At the r2SCAN level, tetragonal La₃TaPd₁₂ [P4/mmm] shows a resistivity times mean free path along worst axis of 55.7 ×10⁻¹⁶ Ω m².